Computed values

Ge1 Ru3(001) surface in C2/m
functional: learned potential, on a structure that it relaxed and DFT didn't
ML-potential ΔE_ads(CO) on the ML-relaxed, not DFT-relaxed, structure: -0.97 eV